Computed values

- Ba2MgF6 (I4/mmm), electrons: r2SCAN with spin–orbit coupling thermopower S with 1e+18 carriers/cm³ at room temperature -444 μV/K, thermopower S with 1e+19 carriers/cm³ at room temperature -251 μV/K, thermopower S with 1e+20 carriers/cm³ at room temperature -91 μV/K, thermopower S with 1e+21 carriers/cm³ at room temperature -29 μV/K
- Sr2Bi2O5 (#62), holes: HSE06 with spin–orbit coupling thermopower S with 1e+18 carriers/cm³ at room temperature 622 μV/K, thermopower S with 1e+19 carriers/cm³ at room temperature 424 μV/K, thermopower S with 1e+20 carriers/cm³ at room temperature 227 μV/K, thermopower S with 1e+21 carriers/cm³ at room temperature 71 μV/K
- C6H12MgO14P2 (P-1), electrons: r2SCAN with spin–orbit coupling thermopower S with 1e+18 carriers/cm³ at room temperature -679 μV/K, thermopower S with 1e+19 carriers/cm³ at room temperature -481 μV/K, thermopower S with 1e+20 carriers/cm³ at room temperature -282 μV/K, thermopower S with 1e+21 carriers/cm³ at room temperature -83 μV/K
- TeSe2 (#4), electrons: r2SCAN with spin–orbit coupling (remark: The undoped crystal's own electrons and holes change the coefficient by 10 μV/K or more up to 10¹⁹ per cm³ at 900 K, and the second set's often at heavier doping and lower temperature too. Those values hang on the gap, and on giving electrons and holes the same relaxation time. r2SCAN usually makes a gap too narrow. HSE06 gives these bands a gap of 1.25 eV) thermopower S with 1e+18 carriers/cm³ at room temperature -503 μV/K, thermopower S with 1e+19 carriers/cm³ at room temperature -312 μV/K, thermopower S with 1e+20 carriers/cm³ at room temperature -157 μV/K, thermopower S with 1e+21 carriers/cm³ at room temperature -51 μV/K
- CaAsO3 (#2), holes: HSE06 with spin–orbit coupling thermopower S with 1e+18 carriers/cm³ at room temperature 702 μV/K, thermopower S with 1e+19 carriers/cm³ at room temperature 504 μV/K, thermopower S with 1e+20 carriers/cm³ at room temperature 306 μV/K, thermopower S with 1e+21 carriers/cm³ at room temperature 112 μV/K
- Sr2Ca2P2O (I4/mmm), holes: HSE06 with spin–orbit coupling thermopower S with 1e+18 carriers/cm³ at room temperature 555 μV/K, thermopower S with 1e+19 carriers/cm³ at room temperature 360 μV/K, thermopower S with 1e+20 carriers/cm³ at room temperature 184 μV/K, thermopower S with 1e+21 carriers/cm³ at room temperature 53 μV/K
- Zr2TiNi3PdAs4 (Pm), holes: HSE06 with spin–orbit coupling thermopower S with 1e+18 carriers/cm³ at room temperature 1 μV/K, thermopower S with 1e+19 carriers/cm³ at room temperature 1 μV/K, thermopower S with 1e+20 carriers/cm³ at room temperature 5 μV/K, thermopower S with 1e+21 carriers/cm³ at room temperature 25 μV/K
- scheelite-type zirconium germanate, holes: HSE06 with spin–orbit coupling thermopower S with 1e+18 carriers/cm³ at room temperature 752 μV/K, thermopower S with 1e+19 carriers/cm³ at room temperature 554 μV/K, thermopower S with 1e+20 carriers/cm³ at room temperature 358 μV/K, thermopower S with 1e+21 carriers/cm³ at room temperature 175 μV/K
- RbPaF6 (#67), holes: HSE06 with spin–orbit coupling (remark: The holes are so heavy that they may hop rather than move in bands, which the calculation assumes) thermopower S with 1e+18 carriers/cm³ at room temperature 773 μV/K, thermopower S with 1e+19 carriers/cm³ at room temperature 575 μV/K, thermopower S with 1e+20 carriers/cm³ at room temperature 376 μV/K, thermopower S with 1e+21 carriers/cm³ at room temperature 178 μV/K
- MgGaAlSe4 (#82), holes: HSE06 with spin–orbit coupling thermopower S with 1e+18 carriers/cm³ at room temperature 611 μV/K, thermopower S with 1e+19 carriers/cm³ at room temperature 414 μV/K, thermopower S with 1e+20 carriers/cm³ at room temperature 226 μV/K, thermopower S with 1e+21 carriers/cm³ at room temperature 89 μV/K
- Be2TeS (I-42d), holes: r2SCAN with spin–orbit coupling thermopower S with 1e+18 carriers/cm³ at room temperature 459 μV/K, thermopower S with 1e+19 carriers/cm³ at room temperature 270 μV/K, thermopower S with 1e+20 carriers/cm³ at room temperature 131 μV/K, thermopower S with 1e+21 carriers/cm³ at room temperature 61 μV/K
- metamunirite (sodium metavanadate), holes: r2SCAN with spin–orbit coupling (remark: The holes are so heavy that they may hop rather than move in bands, which the calculation assumes) thermopower S with 1e+18 carriers/cm³ at room temperature 835 μV/K, thermopower S with 1e+19 carriers/cm³ at room temperature 637 μV/K, thermopower S with 1e+20 carriers/cm³ at room temperature 439 μV/K, thermopower S with 1e+21 carriers/cm³ at room temperature 246 μV/K